Calculated properties

Task: estimate the DFT-r2SCAN result for Ca2Zn2In3 in Cmcm.
Answer: DOS(E_F) 0.44 per eV per atom

Task: estimate the DFT-r2SCAN result for tetragonal SrRu2Ge2 in I4/mmm.
Answer: DOS(E_F) 0.36 per eV per atom

Task: estimate the DFT-r2SCAN result for WMo9 in P4/mmm.
Answer: DOS(E_F) 0.54 per eV per atom

Q: What does DFT-r2SCAN give for monoclinic AgSeS in P2/m?
A: The DOS(E_F) is 0.44 per eV per atom.

Q: What does DFT-r2SCAN give for tetragonal Rh4Zn2GaSi in P4/mmm?
A: The DOS(E_F) is 0.17 per eV per atom.

Task: estimate the DFT-r2SCAN result for trigonal LaSc3Al8 in P3m1.
Answer: DOS(E_F) 0.56 per eV per atom

Q: What does DFT-r2SCAN give for Sc2Pd3Zn2 in C2/m?
A: The DOS(E_F) is 0.48 per eV per atom.

Q: What does DFT-r2SCAN give for tetragonal VPdAu in I4mm?
A: The DOS(E_F) is 0.42 per eV per atom.

Q: What does DFT-r2SCAN give for orthorhombic HfCrB2 in Amm2?
A: The DOS(E_F) is 0.072 per eV per atom.

Task: estimate the DFT-r2SCAN result for KNa6Au4 in P-6m2.
Answer: DOS(E_F) 0.39 per eV per atom

Q: What does DFT-r2SCAN give for tetragonal BaLaB12 in P4/mmm?
A: The DOS(E_F) is 0.081 per eV per atom.

Task: estimate the DFT-r2SCAN result for tetragonal CaNi4GeP2 in P4/mmm.
Answer: DOS(E_F) 0.55 per eV per atom

Task: estimate the DFT-r2SCAN result for monoclinic Er2CoGe2 in C2/m.
Answer: DOS(E_F) 0.50 per eV per atom

Q: What does DFT-r2SCAN give for tetragonal SrMg2Ni2 in I4/mmm?
A: The DOS(E_F) is 0.51 per eV per atom.

Q: What does DFT-r2SCAN give for UMn2Si2 in I4/mmm?
A: The DOS(E_F) is 0.38 per eV per atom.

Q: What does DFT-r2SCAN give for orthorhombic LaCe2Pd2Cu2Si4 in Immm?
A: The DOS(E_F) is 0.78 per eV per atom.